Simulation summary

LiPrGe in P4/nmm, #129
functional: Meep, on r²SCAN
wire-grid extinction ratio at 365 nm: 31.4 dB
wire-grid transmittance at 365 nm: 65 %

VPd6Al in P4/mmm
functional: Meep, on r²SCAN
wire-grid extinction ratio at 365 nm: 28.6 dB
wire-grid transmittance at 365 nm: 69 %

Ta₂CrB₂ in P4/mbm, #127
functional: Meep, on r²SCAN
wire-grid extinction ratio at 365 nm: 38.7 dB
wire-grid transmittance at 365 nm: 63 %